r2SCAN predicts that TlCsI2 (No. 160) has a volume of the unit cell (hexagonal axes, 12 atoms) of 608.6 Å³ and a volume per atom of 50.71 Å³. SevenNet-0 (machine-learned potential) predicts that BaSrRu2O6 (P4/mmm) has a volume of the unit cell of 130.2 Å³ and a number of formula units Z of 1. r2SCAN predicts that Ta2W2C3 (No. 12) has a volume of the unit cell of 164.3 Å³ and a number of formula units Z of 2. SevenNet-0 (machine-learned potential) predicts that HfRb2F4Cl2 (No. 12) has a volume of the unit cell (18 atoms) of 420.5 Å³. r2SCAN+rVV10 predicts that Cs2Ca2BiSb (P4mm) has a volume of the unit cell (Z = 1) of 260.9 Å³. PET-OMAD-S (machine-learned potential) gives InTeS (No. 63) a volume of the unit cell (12 atoms) of 309.1 Å³. r2SCAN gives LaPbAlNbO6 (P4/nmm) a volume of the unit cell (Z = 2) of 244.4 Å³ and a volume per atom of 12.22 Å³. PET-OMat-S (machine-learned potential) predicts that Zn4NbSc (No. 216) has a volume of the unit cell of 387.5 Å³, a number of formula units Z of 4 and a volume per atom of 16.15 Å³. MACE-MPA-0 (machine-learned potential) gives ordered Mg0.75Zn0.25O (No. 65) a volume of the unit cell (16 atoms) of 156.1 Å³. r2SCAN predicts that Hf4CuAl (P4/mmm) has a volume of the unit cell (Z = 1) of 115.6 Å³. MACE-MPA-0 (machine-learned potential) gives Ni9FeZr2 (No. 123) a volume of the unit cell of 151.4 Å³, a number of atoms in the cell of 12 and a volume per atom of 12.62 Å³. r2SCAN gives Y2Th2FeC3 (Immm) a volume of the unit cell of 311.8 Å³, a number of atoms in the cell of 16 and a volume per atom of 19.49 Å³. r2SCAN+rVV10 predicts that GaLu3Se2 (No. 71) has a volume of the unit cell of 272.2 Å³ and a number of formula units Z of 2. r2SCAN gives Al3Ag5 (No. 25) a volume of the unit cell (Z = 1) of 132.3 Å³ and a volume per atom of 16.54 Å³. vdW-DF3-opt2 predicts that SnP2S6 (No. 146) has a volume of the unit cell (hexagonal axes) of 601.6 Å³ and a number of formula units Z of 3. PBEsol predicts that Mg2Sr2SiGe (No. 26) has a volume of the unit cell of 298.9 Å³, a number of formula units Z of 2 and a volume per atom of 24.91 Å³. LDA gives ReMoTe4 (No. 8) a volume of the unit cell of 298.0 Å³, a number of formula units Z of 2 and a volume per atom of 24.84 Å³. LDA predicts that In3P2As (I-4m2) has a volume of the unit cell of 309.3 Å³, a number of formula units Z of 2 and a volume per atom of 25.77 Å³. r2SCAN gives AlO (aluminum monoxide) (No. 71) a volume of the unit cell of 100.3 Å³ and a number of formula units Z of 4. PBE gives MoSi (P213) a volume of the unit cell of 116.9 Å³ and a number of formula units Z of 4. PBEsol predicts that RuCr7 (No. 139) has a volume of the unit cell of 184.0 Å³ and a number of formula units Z of 2. PBEsol gives tetragonal NbSrO3 a volume of the unit cell (Z = 4) of 258.0 Å³. WC gives sphalerite zinc selenide a volume of the unit cell (8 atoms) of 178.3 Å³. r2SCAN+rVV10 gives AlGeSiTe (P-3m1) a volume of the unit cell of 207.7 Å³ and a number of formula units Z of 2.